Simulation summary

[r2SCAN] Ca7CrTa32O88 (space group C2, #5): volume of the conventional unit cell = 3295 Å³, number of formula units Z = 2, volume per atom = 12.87 Å³
[r2SCAN] Ce2InO2 (space group I4/mmm): volume of the conventional unit cell = 219.0 Å³, number of atoms in the cell = 10, volume per atom = 21.90 Å³